DFT results

We ran r2SCAN+rVV10 on the LaH<sub>2</sub>(110) [Fm-3m]/CdTe(110) [F-43m] interface and found that its shortest distance across is 2.16 Å and its interface dipole is -2.67 eV.
We ran r2SCAN+rVV10 on the Au(100) [Fm-3m]/CuAlO<sub>2</sub>(01-12) [R-3m] interface and found that its shortest distance across is 2.78 Å and its interface dipole is 0.73 eV.
When the NiSi<sub>2</sub>(110) [Fm-3m]/GeTe(100) [Fm-3m] interface is calculated with r2SCAN+rVV10, the shortest distance across is 2.40 Å and the interface dipole is 0.291 eV.
When the WB<sub>2</sub>(10-12) [P6<sub>3</sub>/mmc]/Si<sub>3</sub>N<sub>4</sub>(10-10) [P6<sub>3</sub>/m] interface is calculated with r2SCAN+rVV10, the shortest distance across is 1.72 Å and the interface dipole is -0.86 eV.
We ran r2SCAN+rVV10 on R-3m B6P(0001) on F-43m SiC(111)A, fit 3 and found that its shortest distance across is 1.91 Å.
We ran r2SCAN+rVV10 on the ZrH<sub>2</sub>(101) [I4/mmm]/Nd<sub>2</sub>O<sub>2</sub>Te(101) [I4/mmm] interface and found that its shortest distance across is 2.09 Å and its interface dipole is 2.06 eV.
We ran r2SCAN+rVV10 on the Er<sub>2</sub>O<sub>2</sub>Se(0001) [P-3m1]/Si(111) [Fd-3m] interface, fit 4 and found that its shortest distance across is 1.73 Å.
When Pm-3m YZn(100) on I-42m Cu2CdSnS4(001) is calculated with r2SCAN+rVV10, the shortest distance across is 2.58 Å and the interface dipole is -1.34 eV.
When P-6m2 LiPd(10-11) on P63mc ZnO(10-10) is calculated with r2SCAN+rVV10, the shortest distance across is 1.86 Å and the interface dipole is -0.83 eV.
When the NaF(100) [Fm-3m]/SiO<sub>2</sub>(001) [P4<sub>3</sub>2<sub>1</sub>2] interface is calculated with r2SCAN+rVV10, the shortest distance across is 1.61 Å.
When P-3m1 Ta2C(0001) on R-3m B6P(0001), fit 2 is calculated with r2SCAN+rVV10, the shortest distance across is 2.34 Å and the interface dipole is -0.0322 eV.
We ran r2SCAN+rVV10 on the Ag(100) [Fm-3m]/Ba<sub>2</sub>ZrO<sub>4</sub>(001) [I4/mmm] interface and found that its shortest distance across is 2.50 Å and its interface dipole is 2.20 eV.
When the Pt<sub>2</sub>Si<sub>3</sub>(10-10) [P6<sub>3</sub>/mmc]/Pb<sub>2</sub>ZrTiO<sub>6</sub>(110) [I4mm] [perovskite (100)] interface is calculated with r2SCAN+rVV10, the shortest distance across is 1.68 Å and the interface dipole is 1.39 eV.
We ran r2SCAN+rVV10 on the NiAl(110) [Pm-3m]/BaBiO<sub>3</sub>(10-1) [C2/m] interface and found that its shortest distance across is 1.84 Å and its interface dipole is 0.69 eV.
When the Ir(111) [Fm-3m]/NbAs(001) [I4<sub>1</sub>md] interface, fit 3 is calculated with r2SCAN+rVV10, the shortest distance across is 2.56 Å.
When the YPt<sub>3</sub>(110) [Pm-3m]/BaPbO<sub>3</sub>(001) [Imma] interface is calculated with r2SCAN+rVV10, the shortest distance across is 1.99 Å and the interface dipole is -1.40 eV.
When P63/mmc AuSn(10-10) on I41md TaAs(001) is calculated with r2SCAN+rVV10, the shortest distance across is 2.73 Å.
We ran r2SCAN+rVV10 on the RuAl(110) [Pm-3m]/TiO<sub>2</sub>(110) [P4<sub>2</sub>/mnm] interface and found that its shortest distance across is 1.82 Å and its interface dipole is -0.43 eV.
When the Mn<sub>2</sub>Au(001) [I4/mmm]/Ag<sub>3</sub>AsS<sub>4</sub>(110) [Pmn2<sub>1</sub>] interface is calculated with r2SCAN+rVV10, the shortest distance across is 2.32 Å and the interface dipole is -1.51 eV.
When the MnAs(10-11) [P6<sub>3</sub>/mmc]/BaPdS<sub>2</sub>(110) [Cmcm] interface is calculated with r2SCAN+rVV10, the shortest distance across is 2.36 Å and the interface dipole is 0.337 eV.
When P4/mmm Ba2Nb5O9(001) on Pnma BiCuS2(001) is calculated with r2SCAN+rVV10, the shortest distance across is 3.05 Å.
When the PtSe<sub>2</sub>(0001) [P-3m1]/Bi<sub>2</sub>O<sub>2</sub>S(110) [Pnnm] interface is calculated with r2SCAN+rVV10, the shortest distance across is 3.32 Å and the interface dipole is 0.346 eV.
When the CoSi<sub>2</sub>(110) [Fm-3m]/AlN(11-20) [P6<sub>3</sub>mc] interface is calculated with r2SCAN+rVV10, the shortest distance across is 1.82 Å and the interface dipole is 1.29 eV.
We ran r2SCAN+rVV10 on P-6m2 MoP(0001) on R-3m GeSb2Te4(0001) and found that its shortest distance across is 2.67 Å and its interface dipole is -0.14 eV.
We ran r2SCAN+rVV10 on the TiN(100) [Fm-3m]/ZnGeP<sub>2</sub>(110) [I-42d] interface and found that its shortest distance across is 2.62 Å and its interface dipole is -2.40 eV.
We ran r2SCAN+rVV10 on the Cu<sub>2</sub>GeTe<sub>3</sub>(101) [Imm2]/In<sub>2</sub>Si<sub>2</sub>O<sub>7</sub>(010) [C2/m] interface and found that its shortest distance across is 1.79 Å and its interface dipole is 0.02 eV.
When the C(0001) [P6<sub>3</sub>/mmc]/Si<sub>3</sub>N<sub>4</sub>(0001) [P6<sub>3</sub>/m] interface, fit 2 is calculated with r2SCAN+rVV10, the shortest distance across is 3.32 Å and the interface dipole is -0.398 eV.
We ran r2SCAN+rVV10 on the Tc(10-10) [P6<sub>3</sub>/mmc]/ZnTe(110) [F-43m] interface and found that its shortest distance across is 2.54 Å and its interface dipole is 0.36 eV.
When the InGaP<sub>2</sub>(001) [P-4m2] [zincblende (100)]/BeTe(100) [F-43m] interface, fit 2 is calculated with r2SCAN+rVV10, the shortest distance across is 2.18 Å.
When the BiFeO<sub>3</sub>(11-20) [R3c]/BaTiO<sub>3</sub>(11-20) [R3m] interface is calculated with r2SCAN+rVV10, the shortest distance across is 1.96 Å.
When the In(001) [I4/mmm]/GeTe(100) [Fm-3m] interface is calculated with r2SCAN+rVV10, the shortest distance across is 2.87 Å and the interface dipole is -0.191 eV.
When the TiTc(100) [Pm-3m]/TaAs(001) [I4<sub>1</sub>md] interface is calculated with r2SCAN+rVV10, the shortest distance across is 2.51 Å and the contact potential is 0.03 eV.